r2SCAN run on BiPd₅Sc₆ in Immm finished: ε1 at 633 nm = -1.8, imaginary permittivity ε″ at 633 nm = 7.6
full matrix elements in PBEsol, on HSE06's bands run on thiogallate-type cadmium aluminum selenide finished: hole mobility calculated with full matrix elements = 15 cm²/Vs
r2SCAN run on V₂ScO₄ in I4₁/amd finished: mean V spin moment together with the spin it induces in its surroundings = 2.36 μB
r2SCAN run on Ga₃V₄Ta₂N₃ in C2/c finished: ωp = 2.64 eV, RMS Fermi velocity = 2.79 ×10⁵ m/s, product of resistivity and mean free path = 21.3 ×10⁻¹⁶ Ω m², min. plasma freq. = 1.47 eV, maximum plasma energy ħω_p = 3.12 eV, electrical resistivity times electron mean free path (ρ·λ) for transport along the best axis = 15.7 ×10⁻¹⁶ Ω m²
HSE06+SOC run on double perovskite strontium yttrium tantalate, electron carriers finished: absolute Seebeck coefficient S(T = 600 K) at doping level N = 1e+18 cm⁻³ = -628 μV/K, absolute Seebeck coefficient S(T = 600 K) at doping level N = 1e+19 cm⁻³ = -432 μV/K, absolute Seebeck coefficient S(T = 600 K) at doping level N = 1e+20 cm⁻³ = -256 μV/K, absolute Seebeck coefficient S(T = 600 K) at doping level N = 1e+21 cm⁻³ = -130 μV/K
r2SCAN+rVV10 with HSE06 band edges run on ordered Ca₃BiAs₀.₅P₀.₅ in P2₁/c, Bi(As), in the growth that favours it most finished: formation energy with the Fermi level at midgap = 0.77 eV
PBEsol run on elpasolite cesium silver bismuth bromide, +2% biaxial strain in the (111) plane finished: cell volume per atom = 35.6 A^3/atom
r2SCAN with HSE06 band edges run on chalcopyrite zinc silicon arsenide, Cr(Zn) finished: donor level (0/1+) above Ev = 0.35 eV, donor level (0/1+) below Ec = 1.42 eV, acceptor level (1-/0) above Ev = 1.06 eV, acceptor level (1-/0) below Ec = 0.71 eV
r2SCAN run on Pd₈Te₂S in C2/m finished: cell volume per atom = 16.8 A^3/atom
HSE06 run on Ag2MnSnSe4 in Pmn21 finished: calculated Eg (direct) = 1.13 eV, calculated SOC-corrected band gap = 1.10 eV
revPBE+D3 run on tetraindium triselenide in Pnnm finished: ΔHf = -0.41 eV/atom
HISS run on KCuTe in P-6m2, (11-20) surface, 11.0 Å film finished: surface electron affinity χ = 2.26 eV
r2SCAN+rVV10 run on InZnAsTe(112̄0) surface in R3m finished: surface ionization potential (IP) = 5.26 eV
HSE06 run on Sn₂Tl₂S₅ in C2/c finished: calculated energy band gap = 2.12 eV; vs lab value: band gap 1.17 eV
r2SCAN+rVV10 run on orthorhombic molybdenum trioxide finished: per cent change in a-axis length for a unit-cell volume change of 1 per cent = 0.89, percent change in lattice parameter b per 1% change in volume = 0.00, per cent change in c-axis length for a unit-cell volume change of 1 per cent = 0.12
r2SCAN+SOC run on KPrO2 in R-3m, electrons finished: peak τ-scaled power factor σS²/τ at room temperature = 12 ×10¹⁰ W/(m K² s), peak τ-scaled power factor σS²/τ at 600 K = 32 ×10¹⁰ W/(m K² s), peak τ-scaled power factor σS²/τ at 900 K = 58 ×10¹⁰ W/(m K² s)
r2SCAN+rVV10 run on AuMgSb in F4̄3m finished: volumetric mass density = 8.49 g cm⁻³, E_compound − E_competing phases = -69 meV per atom, crystal binding energy relative to isolated atoms = 3.27 eV/atom, D(EF) = 0.13 per eV per atom
r2SCAN run on Al₂InBa₈ in Immm finished: main component Vzz of the EFG tensor at In = -3.12 ×10²¹ V/m², quadrupole asymmetry parameter for indium = 0.24, modulus of the indium nuclear quadrupole coupling e²Qq/h = 58.2 MHz, highest-frequency In NQR line = 9.65 MHz, main component Vzz of the EFG tensor at Al = 0.93 ×10²¹ V/m², quadrupole asymmetry parameter for aluminum = 0.74
HSE06 run on FrZnI3 in P63/mmc finished: cell volume per atom = 42.2 A^3/atom
r2SCAN run on Cu₂SrSe₂ in I4/mmm finished: mean Bader effective charge QB of Sr = 1.50 e, mean Bader effective charge QB of Cu = 0.36 e, mean Bader effective charge QB of Se = -1.10 e
r2SCAN+rVV10 run on Y₂LaCaSe₄ in P2/m finished: CIE L* = 59, a* coordinate in CIELAB color space = 11, color parameter b* = 45, C* value in CIELAB color space = 47
strained cells' stresses (r2SCAN+rVV10) run on monoclinic Cu₂SiS₃ in Cc finished: longitudinal modulus M passed to AMSET = 145 GPa
r2SCAN run on CuLa₃O₂Se₃ in Pnma finished: calculated energy band gap = 1.04 eV
r2SCAN run on Sn₄TiO₁₀ in P1̄ finished: Fröhlich coupling constant α for holes = 2.87, polaron binding energy for holes = 225 meV, h⁺ polaron eff. mass = 3.0 m_e, averaged LO-phonon energy ELO = 75 meV